HfSe2 (hafnium diselenide) [R-3m] by rev-vdW-DF2 => cell volume (hexagonal axes) 230.3 Å³, number of atoms in the cell 9
NiF2 (nickel fluoride) [P-3m1] by r2SCAN+U+rVV10 => volume of the conventional unit cell 34.08 Å³, number of formula units Z 1
InGa3Sb3As [P63mc] by hybrid DFT (HSE06) => cell volume V 460.2 Å³, number of formula units Z 2
BaCaMgP2 [P3m1] by hybrid DFT (HSE06) => volume of the conventional unit cell 140.0 Å³, number of formula units Z 1
ordered AgZnInTe0.5Se2.5 [P1] by DFT (PBEsol) => unit cell volume (12 atoms) 317.7 Å³, volume per atom 26.47 Å³
Rh3B2 [Fdd2] by DFT (r2SCAN) => volume of the unit cell 462.8 Å³, number of atoms in the cell 40
ordered W0.5Mo0.5PI [Pmc21] by r2SCAN+D3(BJ) => unit-cell volume 269.4 Å³, number of atoms in the cell 12
corundum-type Mg4Nb2O9 by r2SCANh => volume of the conventional unit cell (30 atoms) 320.4 Å³
Au5Zn4Al [P4/mmm] by DFT (r2SCAN) => volume of the unit cell 156.8 Å³, number of formula units Z 1
CsCrO3Br [C2/m] by r2SCAN+U => unit cell volume (24 atoms) 598.1 Å³
delafossite CuInO2 [R-3m] by PBE+D3(BJ) => unit cell volume (hexagonal axes, 12 atoms) 169.8 Å³
Nb2Te [P4/nmm] by r2SCAN+D3(BJ) => cell volume (Z = 2) 128.1 Å³, volume per atom 21.35 Å³
Y3Ni3Fe2O12 [Ia-3d] by r2SCAN+U => unit cell volume (Z = 8) 1862 Å³, volume per atom 11.64 Å³
Be2NbSi2N5 [P3m1] by DFT (r2SCAN) => cell volume V 93.70 Å³, number of atoms in the cell 10
Rh2CuAl5 [Pm] by BEEF-vdW => unit cell volume 115.5 Å³, number of atoms in the cell 8, volume per atom 14.44 Å³
BiSbGa2Te6 [Pm] by SevenNet-0+D3(BJ) (machine-learned potential) => cell volume (Z = 1) 312.0 Å³